Calculated properties

In₂BaSi₂ in Cmcm / r2SCAN meta-GGA / electric field gradient (EFG) V_zz at barium nuclei -4.46 ×10²¹ V/m² / EFG asymmetry parameter η at the Ba site 0.31 / magnitude of the Ba quadrupole coupling constant 25.5 MHz / maximum barium nuclear quadrupole resonance (NQR) frequency 12.9 MHz / electric field gradient (EFG) V_zz at indium nuclei 5.28 ×10²¹ V/m² / EFG asymmetry parameter η at the In site 0.09
ZrFe4Sb in F-43m / r2SCAN meta-GGA / plasma energy ħω_p 1.35 eV / root-mean-square Fermi velocity 2.29 ×10⁵ m/s / ρ_0λ product 67.4 ×10⁻¹⁶ Ω m² / transport spin polarization P_t -50 %
In₃CuZr₅ in P6₃/mcm, gap: HSE06 / Meep, on PBEsol / best focus (BF) difference between two pitches on the photomask 6.8 nm / contrast for dense lines and spaces on the mask 93.7 %
CoTeI in C2/m, sheet, 1 layer / r²SCAN+rVV10 / cleaving energy 0.3 J/m²
Fm-3m PtSn2(111) on Fm-3m CdO(100) / r²SCAN+rVV10 / closest atomic contact across the interface 2.14 Å / interfacial dipole shift 0.433 eV
Al₂MgO₄ in Imma / r2SCAN meta-GGA / net spin moment 0.0 μB per atom
Ga₂In₆TeSe₇ in Cm, 2D sheet, 2L / PET-OMat-S+D3(BJ) (machine-learned potential) / cleaving energy 0.3 J/m²
tetragonal pentaerythritol (C₅H₁₂O₄) / r²SCAN+rVV10 / VB1–VB2 splitting 0.00 eV
SmCuW2O8 in P-1 / r2SCAN meta-GGA / C45 7.6 GPa / C46 -2.1 GPa / C56 0.8 GPa
a-B–Si–Zn–O (24.5 at.% B, 8.7 at.% Si, 6.3 at.% Zn and 60.5 at.% O) / r²SCAN with HSE06's shift (remark: a learned potential made the glass) / calculated Tauc bandgap E_g 6.082 eV / refractive index at 633 nm 1.506
alpha-Li₃N / r²SCAN with spin–orbit coupling / undoped thermopower at 900 K with ∇T along a -401 μV K⁻¹ / Seebeck coefficient along c at zero doping and T = 900 K -889 μV K⁻¹
Zn₆Hf₅Sc in Immm / r2SCAN meta-GGA / closest Sc–Zn contact distance 2.82 Å / closest Hf–Zn contact distance 2.84 Å
AuLa₂Ge in Fm-3m / DFT (PBEsol) (remark: without LO-TO splitting) / highest optical phonon frequency at Γ 124 cm⁻¹
Pd5B2 on O-terminated diamond(001) / r²SCAN with HSE06 band edges (remark: this method failed its lab check) / φ_Bn 2.46 eV / φ_Bp 2.84 eV
Cs₂Al₂O₉As₂ in P-1, conduction electrons / HSE06 with spin–orbit coupling / thermoelectric power (TEP) at 900 K with doping of 1e+18 per cubic centimetre -539 μV K⁻¹ / thermoelectric power (TEP) at 900 K with doping of 1e+19 per cubic centimetre -342 μV K⁻¹ / thermoelectric power (TEP) at 900 K with doping of 1e+20 per cubic centimetre -159 μV K⁻¹
SnVNi₂ (100) in C2/m, top layer V, then Ni / r2SCAN meta-GGA / workfunction 3.9 eV
cubic ZrRh₃(111)/orthorhombic Si₂N₂O(100) interface / r²SCAN+rVV10 with HSE06 band edges (remark: this method failed a lab check: a barrier's change between two metals on one substrate) / φ_Bn 4.25 eV / φ_Bp 2.40 eV
Mn3RuPt12 in P4/mmm, 99Ru Mössbauer spectrum / r2SCAN meta-GGA / isomer shift (IS) at the Ru site relative to Ru metal -0.43 mm/s / quadrupolar coupling constant at the Ru nucleus 0.11 mm/s / electric field gradient (EFG) V_zz at ruthenium nuclei 1.44 ×10²¹ V/m² / EFG asymmetry parameter η at the Ru site 0.00
FeNiPd6 in P4/mmm / HSE06 hybrid DFT / calculated energy gap 0.0 eV
Sn₂NpRbBr₈ in P2/m / r²SCAN+rVV10 / calculated energy gap 1.7 eV
Y2CuGa2 in P4/mbm / r2SCAN meta-GGA / saturation magnetization 0.032 T / Fermi-level spin polarization -16 %
ordered ZnS₀.₈Se₀.₂ in Cm / SevenNet-0 (machine-learned potential) / mean atomic volume 21 A^3/atom
Sr2WN3 in P-1 / HSE06 with spin–orbit coupling / thermoelectric power of the undoped crystal at 900 K -866 μV K⁻¹
GaSi/a-Al₂O₃ / r²SCAN with HSE06 band edges (remark: a learned potential made the glass; doubtful) / φ_Bp 4.47 eV